PbNpO2(TeO3)2 (C2/m, no. 12) by r²SCAN+rVV10 => net magnetisation per formula unit 0.00 μB
lead diselenide (PbSe2) (I4/mcm, no. 140) by r²SCAN+rVV10 => net magnetisation per formula unit 0.00 μB
ScTiAs (P4/nmm, no. 129) by GGA-PBEsol => net magnetisation per formula unit 0.00 μB
Zr3AlC2 MAX phase by r²SCAN => net magnetisation per formula unit 0.00 μB
V2S3Se (P3m1) by GGA-PBE (remark: another spin order may be lower) => net magnetisation per formula unit 0.85 μB
Ba3Ir2O9 (R-3m, no. 166) by r²SCAN => net magnetisation per formula unit 0.00 μB
Ti6Zn5In (P4/mmm, no. 123) by r²SCAN => net magnetisation per formula unit 0.00 μB
HfTa2TiO8 (Cmm2) by PW91 (remark: another spin order may be lower) => net magnetisation per formula unit 1.50 μB
YRh2Pb (Fm-3m) by GGA-PBE => net magnetisation per formula unit 0.00 μB
TbDy (P-6m2, no. 187) by r²SCAN (remark: 4f moments left out; the magnetic order is undecided) => net magnetisation per formula unit 0.00 μB
Cd2MnO3 (P-3m1, no. 164) by r²SCAN (remark: another spin order may be lower) => net magnetisation per formula unit 4.98 μB
Rb2ZrPdAs2 (P42/nmc, no. 137) by r²SCAN+rVV10 => net magnetisation per formula unit 0.00 μB
CsTaSe3 (P63/mmc, no. 194) by HSEsol => net magnetisation per formula unit 0.00 μB
CrAu3 (Pm-3m) by r²SCAN => net magnetisation per formula unit 4.61 μB
MnNi6Cd (P4/mmm, no. 123) by MGGAC (remark: another spin order may be lower) => net magnetisation per formula unit 6.92 μB
ScIr3B (Pm-3m, no. 221) by revTPSS => net magnetisation per formula unit 0.00 μB